Computed values

KSr₂LaTe₄ [P2/m, monoclinic] | r2SCAN+rVV10 shifted to the HSE06 gap | theoretical onset above band gap 1.00 eV | onset of direct absorption at 10 per μm 2.77 eV | direct absorption at 589 nm 0.033 per μm | efficiency of an ideal solar cell 0.5 μm thick by direct absorption 6.5 %
Sr₃Pd₂Si₄ [C2/m, monoclinic] | r2SCAN meta-GGA | electrons per atom (filled shells, Pd 4d) 9.4 | band centre from the Fermi level (filled shells, Pd 4d) -3.57 eV | electrons per atom (filled shells, Si 3p) 3.3 | band centre from the Fermi level (filled shells, Si 3p) -2.68 eV